First-principles data

[r²SCAN] Mg-Ni-Pd-In compound Mg3NiPd2In3 [P-62m]: bare conduction-electron plasma energy Ep = 5.61 eV, smallest eigenvalue of the unscreened plasma frequency tensor = 5.25 eV, energy of the lowest plasmon mode = 12.19 eV, −ε1/ε2 at 633 nm = 0.87, solar-weighted absorptance of an optically thick sample = 29 %, visible light transmittance of a 10 nm film = 30 %
[r²SCAN] BaCa2MgRh [P4/mmm]: bare conduction-electron plasma energy Ep = 3.34 eV, smallest eigenvalue of the unscreened plasma frequency tensor = 2.94 eV, energy of the lowest plasmon mode = 8.30 eV, −ε1/ε2 at 633 nm = 0.20, solar-weighted absorptance of an optically thick sample = 48 %, visible light transmittance of a 10 nm film = 40 %
[r²SCAN] YRuIn5 [P4/mmm]: bare conduction-electron plasma energy Ep = 4.43 eV, smallest eigenvalue of the unscreened plasma frequency tensor = 4.22 eV, energy of the lowest plasmon mode = 12.55 eV, solar-weighted absorptance of an optically thick sample = 42 %, visible light transmittance of a 10 nm film = 20 %, hyperbolic bandwidth = 0.00 eV
[r²SCAN] Ge2 Ir4 Si2 Zr3 [Immm]: bare conduction-electron plasma energy Ep = 3.42 eV, smallest eigenvalue of the unscreened plasma frequency tensor = 2.56 eV, energy of the lowest plasmon mode = 20.96 eV, solar-weighted absorptance of an optically thick sample = 49 %, visible light transmittance of a 10 nm film = 24 %, hyperbolic bandwidth = 0.00 eV